DFT results

| Compound | Symmetry | System | Functional | Remark | Result | experimental value |
|---|---|---|---|---|---|---|
| HfNbS₄ | - | two-dimensional crystal | GGA-PBEsol | - | lattice constant a 3.436 Å; lattice constant b 5.989 Å; mean distance to the nearest neighbour 2.478 Å; height between the outermost atoms 3.014 Å; shortest distance from S to its first shell of neighbours 2.467 Å; longest distance from S to its first shell of neighbours 2.517 Å | - |
| GdBiO₃ | R3̄ | - | r²SCAN | - | net moment 0.0 μB per atom | - |
| Rb₂CuTaSe₄ | C2 | - | HSE | - | computed least direct gap 2.82 eV | - |
| Ta2O5 | C2/m | - | r²SCAN | - | density 7.59 g/cm³; energy above competing phases 14 meV/atom; cohesive energy 7.38 eV/atom | Ta2O5 (rhombic): cohesive energy 7.1745 eV per atom (0 K); Ta2O5 (α, orthorhombic (low)): density 8.3 g/cm³ |
| Co2ClF5 | C2 | - | r2SCAN+U | - | density 3.77 g/cm³; energy above competing phases 119 meV/atom | - |
| Li₂CuO₂(O₂) | C2/m | - | GGA-PBE | - | volume 10 Å³ per atom | - |
| GaSiS | R3̄m | - | HSE | - | computed least direct gap 1.79 eV | - |
| MnV₃O₄ | R3̄m | - | r2SCAN+U | - | density 5.50 g/cm³ | - |
| Li₃MoBr₆ | R32 | - | r2SCAN+D4 | - | density 4.21 g/cm³ | - |
| CrSi | P213 | (001) surface, 9.1 Å film | DFT-LDA | doubtful: it includes the strain energy of another functional's geometry | surface energy 2.6 J/m² | - |
| ScMnAl | Imma | - | r²SCAN | - | net moment 0.0 μB per atom | - |
| ScAu₂Al | Fm3̄m | - | GGA-PBEsol | without LO-TO splitting | top optical phonon 237 cm⁻¹ | - |